We ran vdW-DF3-opt2 on Rb$_{6}$OTe$_{2}$ (P-3m1) and found that its unit cell volume is 325.0 Å³ and its number of atoms in the cell is 9.

We ran SCAN+rVV10 on Ti$_{3}$CuN (P6$_{3}$/mmc) and found that its unit cell volume (10 atoms) is 132.2 Å³ and its volume per atom is 13.22 Å³.

We ran DFT (PBE) on Cs$_{7}$Ag$_{3}$Sn$_{4}$ (P-43m) and found that its unit cell volume (Z = 1) is 818.4 Å³ and its volume per atom is 58.46 Å³.

We ran DFT (r2SCAN) on LiYNi2Ge2 (P-3m1) and found that its unit cell volume (Z = 1) is 92.76 Å³.

We ran BEEF-vdW on Na2LiTl2Br5 (C2/m) and found that its volume of the conventional unit cell (Z = 2) is 637.9 Å³.

We ran PET-OMat-S (machine-learned potential) on LaIr2Ga2 (P4/nmm) and found that its unit-cell volume (Z = 2) is 193.2 Å³.

When CaPtPdIn (F-43m) is calculated with r2SCAN+SOC, the cell volume (Z = 4) is 302.2 Å³.

When wolframite-type ScTaO$_{4}$ is calculated with SevenNet-0+D3(BJ) (machine-learned potential), the volume of the conventional unit cell is 141.3 Å³ and the number of atoms in the cell is 12.